DFT results

We ran r²SCAN+rVV10 on triclinic sodium technetium bromide NaTc12Br25 (P-1) and found that its hole density of states mass is 5.8 m_e, its effective density of valence states at 300 K is 3.5e+20 per cm³ and its distance to the next valence band is 0.05 eV.
We ran r²SCAN+rVV10 on monoclinic cesium thallium uranium selenide Cs3TlU2Se6 (C2/m) and found that its energy above hull is 0.0 meV/atom, its cohesive energy is 4.18 eV/atom, its density is 6.20 g/cm³ and its formation energy with spin-orbit coupling is -1.431 eV/atom.
We ran HSE06 on Ge→P substitution at the NiGe(101)/Ge(111) junction interface (1.79×10¹⁴ per cm²) (remark: an idealized interface; the same calculation in r2SCAN failed its lab check) and found that its electron barrier is 0.54 eV and its hole barrier is 0.21 eV.
When ZrMnFe (Amm2) is calculated with r2SCAN, the net magnetic moment is 1.0 μB/atom.
We ran r²SCAN+rVV10 on a (010)-oriented surface of monoclinic SnInScHgS6 (P2/c) and found that its surface energy is 0.5 J/m2.
We ran HSE06 on trigonal strontium magnesium nitride SrMg2N2 (P-3m1) and found that its calculated band gap is 3.0 eV.
When rhombohedral scandium zinc aluminum oxide ScZnAlO4 (R3m) is calculated with PBEsol, the volume is 11 Å³/atom.
We ran r2SCAN on tetragonal yttrium rhodium palladium boride YRhPd2B (P4/mmm) and found that its reflectance (450 nm) is 51 %, its reflectance (550 nm) is 54 %, its reflectance (633 nm) is 50 % and its reflectance (650 nm) is 50 %.
We ran PBEsol on orthorhombic HgMg3S3Te (Pmm2) and found that its lowest optical phonon at the zone centre (negative if imaginary) is 23.45 cm⁻¹.
When orthorhombic zinc manganese fluoride ZnMn3F8 (C222) is calculated with r²SCAN+U, the effective density of valence states at 300 K is 2.2e+21 per cm³, the distance to the next valence band of its spin is 0.00 eV and the distance to the valence top of the other spin is 0.25 eV.
We ran r2SCAN on a (112)-oriented surface of tetragonal copper cadmium fluoride CuCdF4 (I4/mcm) (outermost layer F, subsurface 2 F) and found that its calculated gap at face is 1.09 eV.
When Tl3CdNi2F9 (P-3m1) is calculated with r²SCAN+U shifted to the HSE06 gap, the onset of direct absorption at 1 per μm is 4.82 eV, the calculated onset above band gap is 0.16 eV, the onset of direct absorption at 10 per μm is 5.01 eV, the direct absorption at 589 nm is 0.00 per μm and the efficiency of an ideal solar cell 0.5 μm thick by direct absorption is 0.0 %.
We ran PBEsol on Ru substituting for Ir (4-fold site) in Sc2VIr5B2 (P4/mbm) (1 in 20) and found that its density of states within about 0.4 eV of the Fermi level is 0.539 states/eV per atom, its spin polarisation near the Fermi level is 17.56 % and its largest spin moment on one atom is 0.458 μB.
When orthorhombic MgAuAl2 intermetallic (Cmcm) is calculated with r2SCAN, the reflectance (450 nm) is 63 %, the reflectance (550 nm) is 61 %, the reflectance (633 nm) is 59 % and the reflectance (650 nm) is 58 %.
We ran r2SCAN on monoclinic MgAg8Ga2 intermetallic (C2/m) and found that its elastic constant (C11) is 130 GPa, its elastic constant (C12) is 86.5 GPa, its elastic constant (C13) is 58.3 GPa, its elastic constant (C22) is 110 GPa, its elastic constant (C23) is 88.3 GPa and its elastic constant (C33) is 141 GPa.
We ran r2SCAN on monoclinic copper beryllium gallium selenide CuBeGaSe3 (Cm) and found that its largest shear thickness coupling k2 is 0.8 %, its largest clamped film e31f is 0.15 C/m² and its largest harvesting figure is 0.2 GPa.